MgZnS2 [Pna21] by DFT-r2SCAN => per-axis rms displacement of Mg atoms from equilibrium at 0 K 0.059 Å, per-axis rms displacement of Zn atoms from equilibrium at 0 K 0.048 Å, per-axis rms displacement of S atoms from equilibrium at 0 K 0.052 Å
TiGeMoO6 [P-31c] by r2SCAN+U => per-axis rms displacement of Ti atoms from equilibrium at 0 K 0.041 Å, per-axis rms displacement of Ge atoms from equilibrium at 0 K 0.034 Å, per-axis rms displacement of Mo atoms from equilibrium at 0 K 0.031 Å, per-axis rms displacement of O atoms from equilibrium at 0 K 0.052 Å
Pd2Ga2Al [P-3m1] by DFT-r2SCAN => per-axis rms displacement of Pd atoms from equilibrium at 0 K 0.037 Å, per-axis rms displacement of Ga atoms from equilibrium at 0 K 0.044 Å, per-axis rms displacement of Al atoms from equilibrium at 0 K 0.055 Å
Ta3Al3C [Fd-3m] by DFT-r2SCAN => per-axis rms displacement of Ta atoms from equilibrium at 0 K 0.028 Å, per-axis rms displacement of Al atoms from equilibrium at 0 K 0.047 Å, per-axis rms displacement of C atoms from equilibrium at 0 K 0.050 Å